First-principles data

Within AMSET without the carriers' screening of phonons (r²SCAN's bands fitted to HSE06's, with spin-orbit coupling), the tin tungsten oxide SnWO₄ (space group Pnna) is found to have a ratio of POP to total scattering rate for electrons in the pristine crystal at T = 900 K of 88 %, an n-type power factor anisotropy at 900 K (AMSET, best-axis peak over worst-axis value at the same doping) of 29.5, a peak n-type thermoelectric power factor S²σ at 900 K along the most favorable axis, from AMSET of 5.4 μW/(cm K²), an electrical conductivity at an electron concentration of 10¹⁹ cm⁻³ and 900 K (AMSET) of 2 S/cm and an AMSET carrier mobility at an n-type doping level of 10¹⁹ cm⁻³ and T = 900 K of 1 cm²/Vs.